First-principles data

crystal; symmetry; theory; result
Ag2HgGeS2Te2; C2; PBEsol; volume of the unit cell (Z = 2) 425.2 Å³
NbGeAs; I4mm; r2SCAN; "cell volume 98.49 Å³; number of atoms in the cell 6; volume per atom 16.42 Å³"
Sn3SiSe8; C2/m; PBEsol; "unit cell volume 586.1 Å³; number of formula units Z 2"
Au5HBr4; I4/mmm; LDA; "unit cell volume (Z = 2) 476.6 Å³; volume per atom 23.83 Å³"
ε-iron(III) oxide-hydroxide; -; r²SCAN+U; unit cell volume (Z = 2) 66.64 Å³
Hf2InC MAX phase; P63/mmc; revTPSS; "unit cell volume 138.2 Å³; number of atoms in the cell 8"
PdNiSi2; Pm; PBEsol; "volume of the conventional unit cell 211.5 Å³; number of atoms in the cell 16; volume per atom 13.22 Å³"
Hf2ZrSnO8; P-42m; PBEsol; "cell volume 132.0 Å³; number of formula units Z 1"
Li2LuScO4; I-4m2; PBE0; "unit-cell volume 177.1 Å³; number of formula units Z 2"
ReO3-type iron trifluoride; Pm-3m; r2SCAN; "volume of the unit cell 56.84 Å³; number of formula units Z 1; volume per atom 14.21 Å³"
Ca2PdAl7; P-4m2; r2SCAN; "cell volume (Z = 1) 201.7 Å³; volume per atom 20.17 Å³"
BaHgF4; P4/mmm; r2SCAN; "unit cell volume 101.2 Å³; number of formula units Z 1"
MgSc2C; R-3m; HSE06; cell volume V (hexagonal axes, Z = 3) 230.7 Å³
Ag3Sc2Au2Zn; P-4m2; SevenNet-l3i5 (machine-learned potential); cell volume V (8 atoms) 144.8 Å³
GdNi2Al5; C2/m; SevenNet-l3i5 (machine-learned potential); "unit cell volume (16 atoms) 264.0 Å³; volume per atom 16.50 Å³"
Zr4CB3; P2/m; HSE06; "cell volume 113.0 Å³; number of atoms in the cell 8"
LiFe2Pd6Ge4; P6/mmm; r2SCAN; "unit cell volume (13 atoms) 207.3 Å³; volume per atom 15.95 Å³"
La2TiPd3As4; P-4m2; r2SCAN; "cell volume 200.7 Å³; number of atoms in the cell 10; volume per atom 20.07 Å³"
Hf2FeZn; P4/mmm; r2SCAN; "volume of the conventional unit cell 67.56 Å³; number of formula units Z 1"
L10 titanium monoaluminide; -; PBEsol; "cell volume V 31.59 Å³; number of atoms in the cell 2; volume per atom 15.79 Å³"
HfMo2Si6; C222; vdW-DF-C09; "volume of the conventional unit cell (18 atoms) 257.3 Å³; volume per atom 14.29 Å³"
CoNi2Cu; P3m1; EAM (force field); "unit cell volume 45.01 Å³; number of atoms in the cell 4"
FeCo10B3; Fm-3m; r2SCAN; unit-cell volume (112 atoms) 1107 Å³
Mg3Zn2Cd4Se9; Cm; PBEsol; "conventional cell volume 940.8 Å³; number of atoms in the cell 36"